At the r2SCAN+rVV10 level, trigonal Li2TeCl6 [P-31m] shows a magnetic moment of 0.00 μB/formula unit.
At the DFT (PBE) level, antifluorite K2ReCl6 [Fm-3m] (remark: not the ground state) shows a magnetic moment of 3.00 μB/formula unit.
At the r2SCAN+rVV10 level, rhombohedral MnCu4Te2 [R-3m] shows a magnetic moment of 0.00 μB/formula unit.
At the r2SCAN+rVV10 level, Ti3Pt [Pm-3n] (remark: the magnetic order is undecided) shows a magnetic moment of 0.47 μB/formula unit.
At the HSE06+D3 level, orthorhombic K7AsS2 [Pnma] shows a magnetic moment of 0.00 μB/formula unit.
At the DFT (PBE) level, orthorhombic Ho3Pd4Si4 [Immm] (remark: 4f moments left out) shows a magnetic moment of 0.00 μB/formula unit.
According to r2SCAN meta-GGA, trigonal BaYZn2Ge2 [P-3m1] has a magnetic moment of 0.00 μB/formula unit.
According to DFT (PBEsol), triclinic AgTa3O8 [P-1] has a magnetic moment of 0.00 μB/formula unit.